When AuFeZr₄ (P4/mcc) is calculated with r2SCAN, the conventional cell volume is 242.4 Å³, the number of atoms in the cell is 12 and the volume per atom is 20.20 Å³.
When TiZn2Ge (C2/m) is calculated with HSE12+SOC, the cell volume (Z = 2) is 118.2 Å³.
We ran WC on Zn₃Ge (Pm3̄m) and found that its unit cell volume (Z = 1) is 61.71 Å³.
When TaZr₂Te₆ (C2/m) is calculated with r2SCAN, the cell volume V (Z = 2) is 558.5 Å³.
We ran HISS on In₂Ag₂MgBa (P3̄m1) and found that its volume of the unit cell (Z = 1) is 162.0 Å³.
When ordered Si₀.₅Ge₀.₅O₂ (I4̄) is calculated with MACE-MPA-0 (machine-learned potential), the conventional cell volume is 195.3 Å³ and the number of atoms in the cell is 12.
When BaSbO₃ (P1̄) is calculated with PBEsol, the volume of the conventional unit cell is 150.9 Å³ and the number of formula units Z is 2.
We ran PBEsol+D3(BJ) on Al₂GaNP₂ (Imm2) and found that its cell volume V is 198.4 Å³ and its number of atoms in the cell is 12.
When Fe₂YSi₂ (I4/mmm) is calculated with PBEsol, the volume of the conventional unit cell (10 atoms) is 144.8 Å³.
We ran rVV10 on B₂NAs (Amm2) and found that its unit cell volume (Z = 6) is 335.3 Å³.
We ran PBEsol on Ag₂TlNaTe₂ (P3̄m1) and found that its volume of the conventional unit cell (6 atoms) is 162.1 Å³.
When CoCr₄Sn₃P₈O₃₂ (Cm) is calculated with r²SCAN+U, the unit cell volume (Z = 2) is 1125 Å³.